Calculated properties

Calculations on Ba<sub>4</sub>S<sub>3</sub>O [P-43m] with DFT-PBEsol yield a volume of the conventional unit cell (Z = 1) of 295.2 Å³ and a volume per atom of 36.89 Å³.
Calculations on Sr<sub>2</sub>YNbO<sub>6</sub> [P2<sub>1</sub>/c] with r2SCAN+rVV10 yield a volume of the conventional unit cell of 279.4 Å³ and a number of atoms in the cell of 20.